Calculated properties

crystal & space group & functional & me* [m0] \\
\hline
Rb5RhSeO2 & P4/mmm & r2SCAN & 0.78 \\
V2Co2GaSb & I-42d & r2SCAN & 0.67 \\
Hg4At3Br5 & Cm & TASK & 0.94 \\
Cs2TcBr2Cl4 & C2/m & r²SCAN+rVV10 & 19.00 \\
eldfellite-type NaV(SO4)2 & - & r²SCAN+U & 16.00 \\
CaSb3O(PO4)3 & P2_1/m & r2SCAN & 1.10 \\
CsTlGa2Cl8 & R-3 & r²SCAN+rVV10 & 0.61 \\
Na3BaAs2 & Immm & r²SCAN+rVV10 & 0.60 \\